Computed values

WRh5Pt2 (I4/mmm) by r2SCAN meta-GGA -> states at Fermi level with spin-orbit coupling 0.68 per eV per atom, cohesive energy with spin-orbit coupling 5.73 eV/atom